Cd2ZrTiO4S2 (space group I4mm, no. 107) was studied in PBE, where its unit-cell volume equals 331.2 Å³ and its number of formula units Z equals 2. GaAl2P3 (space group Cc) was studied in SevenNet-0 (machine-learned potential), where its unit cell volume (24 atoms) equals 501.1 Å³ and its volume per atom equals 20.88 Å³. Mo (space group Im-3m, no. 229) was studied in EAM (force field), where its unit cell volume equals 31.26 Å³ and its number of atoms in the cell equals 2. Within PET-OMAD-S (machine-learned potential), wurtzite CdTe (space group P63mc) is found to have a unit cell volume of 137.1 Å³ and a number of atoms in the cell of 4. Mo3Ni (space group Pm-3n) was studied in PET-OMat-S (machine-learned potential), where its unit cell volume equals 116.1 Å³, its number of atoms in the cell equals 8 and its volume per atom equals 14.51 Å³. Within PBEsol, InGa5P3As3 (space group Cm, no. 8) is found to have a unit cell volume of 532.8 Å³, a number of formula units Z of 2 and a volume per atom of 22.20 Å³. NaHF2 (space group R-3m, no. 166) was studied in r²SCAN+D4, where its volume of the conventional unit cell (hexagonal axes, 12 atoms) equals 138.4 Å³. Within PBE0-1/3+SOC, HfTi2Pt4Sb4 (space group I-42m, no. 121) is found to have a cell volume of 471.3 Å³ and a number of formula units Z of 2. Within PBEsol, Sc2AlGaO6 (space group R3, no. 146) is found to have a volume of the unit cell (hexagonal axes) of 305.5 Å³ and a number of atoms in the cell of 30. Within r2SCAN, InGaS2 (space group I4/mcm) is found to have a unit-cell volume of 375.4 Å³ and a number of atoms in the cell of 16. Within r2SCAN, CsCuZrSe3 (space group Cmcm, no. 63) is found to have a unit cell volume (24 atoms) of 649.7 Å³ and a volume per atom of 27.07 Å³. KLuS2 (space group R-3m, no. 166) was studied in PBEsol, where its unit-cell volume (hexagonal axes) equals 287.3 Å³ and its number of atoms in the cell equals 12.